Calculated properties

| compound | symmetry | method | remark | total spin moment [μB per formula unit] |
|---|---|---|---|---|
| NbWC | R3m | r2SCAN | - | 0.00 |
| Ac2V2O3Te2 | I4/mmm | r2SCAN | - | 0.00 |
| MnFeNi6 | P4/mmm | PBEsol | - | 9.75 |
| L10 PdCd | - | r2SCAN | - | 0.00 |
| LiCdI3 | Pm | r²SCAN+rVV10 | - | 0.00 |
| iron diselenide | P63/mmc | HSE06 | another spin order may be lower | 2.00 |
| SrCu2S2 | P-3m1 | HSE06 | - | 0.00 |
| CaLa4Co | P21/m | r2SCAN | - | 0.00 |
| TiNbO4 | P-4m2 | PBEsol | another spin order may be lower | 0.90 |
| Sr2LaPd | Cmcm | r2SCAN | - | 0.62 |
| full-Heusler Ru2VGe | - | r2SCAN | the magnetic order is undecided | 1.0 |
| MnAsO3 | R3m | LDA | another spin order may be lower | 4.00 |
| potassium aluminium hydride | I41/amd | HSE06 | - | 0.00 |
| Bi2FeScO6 | P4/mmm | HSE06 | another spin order may be lower | 2.81 |
| Fe4AsPO11 | P1 | PBEsol | not the ground state | 17.97 |
| Ni3IrAs3Se5 | P1 | r2SCAN | - | 0.00 |
| Cr2SeCl8 | C2/m | r²SCAN+rVV10 | - | 0.00 |
| CaMgAu2 | Fm-3m | r2SCAN | - | 0.00 |
| BaSr3Ti2Ge2O12 | Pn-3m | HSE06 | - | 0.00 |
| Gd2Cu2Cd | P4/mbm | r2SCAN | - | 15.47 |
| CuPt-type InGaAs2 | - | HSEsol | - | 0.00 |
| Co2Ir | Cm | r²SCAN+rVV10 | - | 4.31 |
| Cr2SnF8 | P2/c | r2SCAN | - | 0.00 |
| MnFe3CoAs4 | Cm | r2SCAN | the magnetic order is undecided | 0.00 |